r2SCAN+rVV10 shifted to the HSE06 gap gives SrGa$_{2}$NpBr$_{8}$ in P2/m a refractive index extrapolated to infinite wavelength of 2.09, a high-frequency relative permittivity of 4.39, a 589 nm refractive index of 1.93, a long-wavelength refractive-index anisotropy of 0.171, a double refraction for 589 nm light of 0.060 and an absorption threshold for vertical transitions at α = 1 μm⁻¹ of 1.46 eV. r2SCAN+rVV10 predicts that La$_{4}$SnAs$_{2}$ in I$\bar{4}$2d has an EFG tensor eigenvalue V$_{zz}$ for La of -7.59 ×10²¹ V/m², a (V$_{xx}$ − V$_{yy}$)/V$_{zz}$ at the La site of 0.96, a La quadrupolar coupling constant C$_{Q}$ (absolute value) of 37.8 MHz, a highest pure quadrupole resonance frequency of lanthanum of 7.31 MHz, an EFG tensor eigenvalue V$_{zz}$ for Sn of 0.55 ×10²¹ V/m² and a (V$_{xx}$ − V$_{yy}$)/V$_{zz}$ at the Sn site of 0.00. DFT-LDA predicts that Ag$_{2}$HgGeTe$_{4}$ in I$\bar{4}$ (remark: without LO-TO splitting) has a highest Γ-point phonon frequency of 212 cm⁻¹. r²SCAN predicts that a NaInO$_{2}$(10$\bar{1}$1) slab in R$\bar{3}$m (terminated by a half-occupied layer of Na over O, from the bulk band edges) has a conduction band minimum below the vacuum level of 2.5 eV.